First-principles data

crystal	space group	case	functional	result
ordered Al0.75Ga0.25P0.5As0.5	Amm2	+1.6% strain along the [100] axis, no transverse cell relaxation	r²SCAN	lowest zone-center optical phonon frequency (negative if imaginary) 82.98 cm^-1; ε∞ (isotropic average) 8.439; n∞ (orientational average) 2.905
N	C2221	-	HSE06+D3	lowest zone-center optical phonon frequency (negative if imaginary) 46.30 cm^-1
W2HfTa3	P4/mmm	-	r²SCAN	lowest zone-center optical phonon frequency (negative if imaginary) 54.20 cm^-1
Pb4SiGe5	Cm	-	r²SCAN	lowest zone-center optical phonon frequency (negative if imaginary) 32.02 cm^-1
GaBAs2	R3m	2.5 GPa	MACE-MPA-0 (machine-learned potential)	lowest zone-center optical phonon frequency (negative if imaginary) 84.66 cm^-1
HgPbNa2Cl6	R3	-	PBEsol	lowest zone-center optical phonon frequency (negative if imaginary) 50.25 cm^-1; ε∞ (isotropic average) 3.888; n∞ (orientational average) 1.972; birefringence Δn (ne − no) 0.016
BAlAs2	Pmm2	+3% (001) biaxial strain, out-of-plane dimension fixed	HSE06	lowest zone-center optical phonon frequency (negative if imaginary) 83.83 cm^-1
RbCsTe	F-43m	-	PBEsol	lowest zone-center optical phonon frequency (negative if imaginary) 62.04 cm^-1; ε∞ (isotropic average) 3.589; n∞ (orientational average) 1.894; birefringence Δn (ne − no) 0.000